Simulation summary

| Crystal | Space group | Functional | Remark | Result | experiment |
|---|---|---|---|---|---|
| orthorhombic Hf3TiO8 | Fmm2 | DFT-r2SCAN | - | density 9.04 g/cm³; cohesive energy 7.52 eV/atom | - |
| a-Si0.61Al0.3Ge0.09O1.85 | - | r²SCAN+rVV10 | a learned potential made the glass | density 2.542 g/cm³; Young's modulus 76.336 GPa; mean coordination of the cations 4.087; mean bond length 1.676 Å; formation energy -2.876 eV/atom | - |
| GaP | Pa-3 | DFT-r2SCAN | - | density 4.468 g/cm³; mean distance to the nearest neighbour 2.316 Å; lattice constant a 6.690 Å; mean distance from the P site to its 4 nearest neighbours 2.390 Å | GaP (cubic -43m, F-43m): density = 4130 kg/m³ |
| triclinic Bi16FeSn15O56 | P-1 | DFT-r2SCAN | - | density 8.34 g/cm³; energy above competing phases 20 meV/atom; cohesive energy 4.43 eV/atom | - |
| amorphous Mg62B32Mo6 | - | DFT-r2SCAN | a learned potential made the glass | density 2.360 g/cm³; mean coordination 11.193; mean bond length 2.823 Å; formation energy 0.108 eV/atom | - |
| TaOsC | P3 | DFT-r2SCAN | - | density 17.10 g/cm³; energy above competing phases 149 meV/atom; cohesive energy 8.21 eV/atom; states at Fermi level 0.40 per eV per atom | - |
| Mn3Al3Ge | P4/nmm | DFT-r2SCAN | - | density 5.19 g/cm³; energy above competing phases 12 meV/atom; cohesive energy 3.74 eV/atom; states at Fermi level 0.33 per eV per atom | - |
| a-Si0.74Ba0.26O1.74 | - | r²SCAN+rVV10 | a learned potential made the glass | density 3.305 g/cm³; Young's modulus 58.4 GPa; mean coordination of the cations 4.95; mean bond length 2.114 Å; formation energy -3.09 eV/atom | - |
| cubic cobalt dioxide | Fd-3m | r²SCAN+U | - | density 4.91 g/cm³ | - |
| tetragonal Ti5AuAl2 | I4/mmm | DFT-r2SCAN | - | density 6.14 g/cm³ | - |
| trigonal BaRu2O5 | P3m1 | DFT-r2SCAN | - | density 6.91 g/cm³; energy above competing phases 33 meV/atom; cohesive energy 5.30 eV/atom; states at Fermi level 0.17 per eV per atom | - |
| hexagonal Zr4Mn3Fe3Si2 | P-6m2 | DFT-r2SCAN | - | density 6.92 g/cm³; energy above competing phases 64 meV/atom; cohesive energy 5.06 eV/atom; states at Fermi level 0.47 per eV per atom | - |
| amorphous Y62Hf16La13Si9 oxide | - | r²SCAN+rVV10 | a learned potential made the glass | density 5.789 g/cm³; Young's modulus 103.975 GPa; mean coordination of the cations 6.152; mean bond length 2.254 Å; formation energy -3.740 eV/atom | - |
| D019 Fe3Ga | P6_3/mmc | DFT-r2SCAN | - | density 8.07 g/cm³; energy above competing phases 38 meV/atom; cohesive energy 4.30 eV/atom; states at Fermi level 0.49 per eV per atom | - |
| cubic TiNiZn2 | Fm-3m | DFT-r2SCAN | - | density 7.51 g/cm³; energy above competing phases 95 meV/atom; cohesive energy 3.31 eV/atom; states at Fermi level 0.49 per eV per atom | - |
| orthorhombic GaAlP2S8 | P222 | r²SCAN+rVV10 | - | density 2.28 g/cm³; energy above competing phases 38 meV/atom; cohesive energy 3.77 eV/atom | - |
| amorphous As17Ge11Si10Se62 | - | r²SCAN+rVV10 | a learned potential made the glass | density 3.92 g/cm³ | - |
| trigonal Ti3C2As | P-3m1 | DFT-r2SCAN | - | density 5.47 g/cm³; energy above competing phases 50 meV/atom; cohesive energy 6.32 eV/atom; states at Fermi level 0.47 per eV per atom | - |
| cubic Cs3V13O28F12 | I-43m | DFT-r2SCAN | - | density 3.49 g/cm³; energy above competing phases 38 meV/atom; cohesive energy 5.39 eV/atom | - |
| monoclinic AgCuSe2 | P2_1/c | DFT-r2SCAN | doubtful: two programs disagree under PBEsol | density 6.652 g/cm³; lattice constant b 4.327 Å | - |
| monoclinic RuCu3Si3 | C2/m | DFT-r2SCAN | - | density 7.05 g/cm³; energy above competing phases 85 meV/atom; cohesive energy 4.77 eV/atom; states at Fermi level 0.20 per eV per atom | - |
| Nd3Th | R-3m | r²SCAN+rVV10 | - | density 8.14 g/cm³; energy above competing phases 27 meV/atom; states at Fermi level 1.37 per eV per atom | - |
| amorphous Ge37Si8Se55 | - | a learned potential | - | density 4.317 g/cm³; number density 35.833 atoms/nm³; mean coordination 2.896 | - |
| YCo2Ga | Pmma | DFT-r2SCAN | - | density 6.96 g/cm³ | - |
| rhombohedral LiSr2Ni16 | R3m | DFT-r2SCAN | - | density 7.61 g/cm³; energy above competing phases 25 meV/atom; cohesive energy 4.18 eV/atom; states at Fermi level 0.90 per eV per atom | - |
| tetragonal BaInO | P4/mmm | DFT-r2SCAN | - | density 6.40 g/cm³; energy above competing phases 72 meV/atom; cohesive energy 4.22 eV/atom; states at Fermi level 0.17 per eV per atom | - |
| tetragonal Be2Si4C5 | P4_2/nmc | DFT-r2SCAN | - | density 3.07 g/cm³; cohesive energy 6.05 eV/atom | - |
| tetragonal CuAl4 | P4/nmm | DFT-r2SCAN | - | density 3.59 g/cm³; energy above competing phases 17 meV/atom; cohesive energy 3.76 eV/atom; states at Fermi level 0.29 per eV per atom | - |
| tetragonal Cu7Be6 | I4/mmm | DFT-r2SCAN | - | density 6.57 g/cm³; energy above competing phases 3 meV/atom; cohesive energy 3.95 eV/atom; states at Fermi level 0.24 per eV per atom | - |
| a-Al0.48Si0.25Na0.15Y0.12O1.475 | - | r²SCAN+rVV10 | a learned potential made the glass | density 3.013 g/cm³; Young's modulus 88.574 GPa; mean coordination of the cations 4.625; mean bond length 1.947 Å; formation energy -3.141 eV/atom | - |
| orthorhombic NbCo2B4 | Immm | DFT-r2SCAN | - | density 7.19 g/cm³; energy above competing phases 10 meV/atom; cohesive energy 6.29 eV/atom; states at Fermi level 0.24 per eV per atom | - |
| triclinic Pt3RhO5 | P1 | DFT-r2SCAN | - | density 11.42 g/cm³; energy above competing phases 80 meV/atom; cohesive energy 4.65 eV/atom; states at Fermi level 0.33 per eV per atom | - |